With r2SCAN with spin–orbit coupling, we obtain for Sr<sub>4</sub>Mg<sub>3</sub>F<sub>14</sub> in No. 189 a valence spin splitting of 0.00 meV and a conduction spin splitting of 0.00 meV.

Calculations on Ca<sub>2</sub>InGaSe<sub>5</sub> in No. 36 with r2SCAN with spin–orbit coupling yield a valence spin splitting of 0.00 meV, a valence spin splitting coefficient α of 0.10 eV Å, a conduction spin splitting of 0.00 meV and a conduction spin splitting coefficient α of 0.20 eV Å.